Simulation summary

| crystal | space group | method | effective hole mass 23° away from the [1−11] direction [m_e] | effective hole mass 13° away from the [011] direction [m_e] | valence-band hole effective mass at an angle of 20° to a [m_e] |
|---|---|---|---|---|---|
| C18H28N4O2S2Si | P-1, no. 2 | r2SCAN+rVV10 | 5.5 | 10 | 10 |